hexagonal La3NiGaS7 (P63) by r²SCAN → hull distance 0.0 meV/atom, cohesive energy of the solid 5.19 eV atom⁻¹, density ρ 4.68 g/cc
monoclinic Co3NbO8 (Cc) by r2SCAN+U → hull distance 164 meV/atom, density ρ 5.29 g/cc
AcGeIrO6 (P-31c) by r²SCAN → hull distance 15 meV/atom, cohesive energy of the solid 5.53 eV atom⁻¹, density ρ 7.96 g/cc, formation energy with SOC -2.028 eV atom⁻¹
CaYCuTe3 (P21/m) by r2SCAN+rVV10 → hull distance 18 meV/atom, cohesive energy of the solid 4.38 eV atom⁻¹, density ρ 5.49 g/cc, formation energy with SOC -1.333 eV atom⁻¹